Calculated properties

With r²SCAN, we obtain for Gd4Si3 (space group #220) a cell volume V of 699.2 Å³ and a number of formula units Z of 4.